DFT results

With DFT-PBE, we obtain for Hf3N5Zr2 (space group C2/m) a cell volume of 237.1 Å³, a number of formula units Z of 2 and a volume per atom of 11.85 Å³.

With r2SCAN+SOC, we obtain for InY3Zn2 (space group P4/mmm) a cell volume of 143.2 Å³ and a number of atoms in the cell of 6.

With PET-OMAD-S (machine-learned potential), we obtain for LaSc2AlN4 (space group R3m) a cell volume (hexagonal axes, 24 atoms) of 285.0 Å³.

Calculations on bcc Fe (space group Im-3m) with DFT-PBE yield a cell volume of 22.69 Å³, a number of atoms in the cell of 2 and a volume per atom of 11.34 Å³.

With DFT-r2SCAN, we obtain for NbVW2 (space group F-43m) a cell volume (16 atoms) of 251.1 Å³.

Calculations on ZrWS3Se (space group Pm) with r2SCAN+rVV10 yield a cell volume (6 atoms) of 123.6 Å³.

Calculations on Ge3LaZn4 (space group P4/mmm) with DFT-r2SCAN yield a cell volume of 152.0 Å³ and a number of atoms in the cell of 8.

Calculations on O6SnSr2Ti (space group P4/mmm) with SevenNet-l3i5 (machine-learned potential) yield a cell volume of 130.7 Å³ and a number of formula units Z of 1.

With DFT-r2SCAN, we obtain for Ac3InN (space group Pm-3m) a cell volume (5 atoms) of 153.8 Å³.

Calculations on Pd3Au2CuSn2 (space group Pmm2) with SevenNet-0 (machine-learned potential) yield a cell volume (8 atoms) of 136.7 Å³.

With r2SCAN+rVV10, we obtain for GaInSe2 (space group R3m) a cell volume (hexagonal axes, 12 atoms) of 322.4 Å³.

With PET-OMat-S (machine-learned potential), we obtain for CdMg2O5Zn2 (space group Imm2) a cell volume of 263.1 Å³ and a number of formula units Z of 2.

With DFT-PBEsol, we obtain for B3P4Sb (space group P-4m2) a cell volume (8 atoms) of 117.8 Å³ and a volume per atom of 14.72 Å³.

Calculations on Ac2O3 (space group P-3m1) with DFT-PBEsol yield a cell volume of 89.05 Å³ and a number of atoms in the cell of 5.

Calculations on CoNiTe4 (space group C2/m) with r2SCAN+rVV10 yield a cell volume of 271.9 Å³ and a number of atoms in the cell of 12.

With vdW-DF3-opt2, we obtain for TeZn (space group I4/m) a cell volume of 541.9 Å³ and a number of formula units Z of 8.